Simulation summary

When NiMg<sub>4</sub> in I4/m is calculated with r2SCAN+rVV10, from the optical spectrum, the Drude plasma frequency is 5.17 eV.